Computed values

Compound & Space group & System & Method & Remark & Result \\
\hline
SrZrO$_3$ (100) [Pm$\bar{3}$m]/MoTe$_2$ (0001) [P6$_3$/mmc] interface & - & - & r²SCAN+rVV10 & - & work of separation 0.497 J/m²; shortest distance across 3.25 Å; interface dipole -0.0212 eV \\
cation-ordered rock-salt NbLi$_3$O$_4$ & - & Li$_{\mathrm{i}}$ & DD-RSH-CAM & further charges may be stable & zero phonon line (hole capture at charge 0) 5.83 eV; relaxation energy (hole capture at charge 0) 1.24 eV; mean phonon energy (hole capture at charge 0) 82 meV; lower bound on the Huang Rhys factor (hole capture at charge 0) 15.2; classical barrier to nonradiative capture (hole capture at charge 0) 4.24 eV; emission peak if radiative (hole capture at charge 0) 4.59 eV \\
HfTe2O8 & P21 & - & HSE & - & calculated least direct gap 3.05 eV \\
Ca3Cu2Ni(PO4)4 & P21 & - & r²SCAN+U & - & energy above hull 0.0 meV/atom; density 3.58 g/cm³ \\